Simulation summary

We ran r²SCAN+rVV10 on rhombohedral KLiHg2Br6 (space group R-3, no. 148) and found that its cell volume (hexagonal axes) is 941.4 Å³ and its number of formula units Z is 3.